Computed values

When NaCaTi2VSiO10 (space group C2, No. 5) is calculated with r2SCAN, of the electrons alone, at long wavelengths, the index of refraction is 2.087 and the Δn is 0.209.

We ran r2SCAN+rVV10 on PrZrAs (space group I4/mmm, No. 139) (remark: 4f moments left out; the magnetic order is undecided) and found that its maximum local moment m_max is 0.17 Bohr magnetons, its magnetisation μ0M is 0.07 T, its abs(P(EF)) is 23 % and its E(lowest non-FM order) − E(FM) is 1 meV per magnetic atom.

We ran GGA-PBE on K3Mn2Ge2O8 (space group C2) and found that its maximum local moment m_max is 3.41 Bohr magnetons, its magnetisation μ0M is 0.40 T, its abs(P(EF)) is 100 % and its E(lowest non-FM order) − E(FM) is 0.0 meV per magnetic atom.

We ran r2SCAN+rVV10 on SrZnSb2 (space group P4/nmm, No. 129) and found that its total magnetic moment per atom is 0.00 Bohr magnetons per atom.

We ran GGA-PBE on hexagonal molybdenum phosphide (-1.5% uniaxial strain parallel to [11-20]) and found that its density of states within about 0.2 eV of the Fermi energy is 0.394 states/eV per atom, its mean carrier speed at the Fermi energy is 6.153 10⁵ m/s, its direction-averaged Drude plasma frequency is 5.442 eV, its direction-averaged ρλ is 11.23 10⁻¹⁶ Ω m², its strain-induced change in total energy is 2.856 meV/atom and its uniaxial normal stress (compression negative) is -4.284 GPa.

When BaCdH4 (space group Cmc2_1, No. 36) is calculated with r²SCAN, the total magnetic moment per atom is 0.00 Bohr magnetons per atom.

We ran r²SCAN on ordered ZrSe1.5S1.5 (space group Pm, No. 6) and found that its average electron effective mass is 0.44 mₑ.

We ran r2SCAN, of the electrons alone, at long wavelengths on KBF4 (potassium fluoroborate) (space group F-43m, No. 216) and found that its index of refraction is 1.306 and its Δn is 0.000. In the lab, KBF4 (Pnma) shows a size of the birefringence of 0.001. In the lab, KBF4 (avogadrite, Pnma) shows a refractive index of 1.3 (at 589 nm).

We ran HSE on Cs2Cd7Te8 (space group C222, No. 21) and found that its calculated lowest direct bandgap is 1.34 eV.

When NaHgF2 (space group R-3m, No. 166) is calculated with r2SCAN+D3(BJ) (remark: doubtful: it includes the strain energy of another functional's geometry), the ΔHf is -1.94 eV per atom.

When CoPt2Ni (space group Pmmm) is calculated with GGA-PBEsol, the volumetric mass density is 16.38 g/cm³, the average nearest-neighbor distance is 2.613 Å, the a-axis lattice constant is 2.666 Å, the unit-cell parameter b is 3.620 Å, the unit-cell parameter c is 5.336 Å and the average bond length from Co to its 12 closest atoms is 2.631 Å.

We ran r²SCAN on Ni(OH)2 (nickel(II) hydroxide) (space group P4_12_12, No. 92) and found that its ΔHf is -1.08 eV per atom. Experiment gives Ni(OH)2 (P-3m1) a formation enthalpy of -129.1 kcal/mol (298 K, EMF and calorimetry).

We ran r²SCAN on InTaSe2 (space group P-6m2, No. 187) and found that its volumetric mass density is 7.89 g/cm³, its E_compound − E_competing phases is -13 meV/atom, its crystal binding energy relative to isolated atoms is 4.60 eV per atom and its N(EF) is 0.39 per eV per atom.

We ran HSE06@PBE on InAl2As3 (space group P3m1, No. 156) and found that its calculated energy gap is 1.58 eV.

When BaCa2Cd4Zn2 (space group Imma, No. 74) is calculated with r²SCAN, the volumetric mass density is 5.61 g/cm³, the crystal binding energy relative to isolated atoms is 1.80 eV per atom and the N(EF) is 0.56 per eV per atom.

When CoPt2Zn (space group I4/mmm) is calculated with GGA-PBE, the ΔHf is -0.27 eV per atom.